hexagonal PtMn3 (P6_3/mmc, no. 194) | hybrid DFT (HSE06) (remark: doubtful: a missing or small moment may come from starting with too little spin, or none) | lowest optical phonon frequency at Γ (imaginary shown as negative) 96.59 cm^-1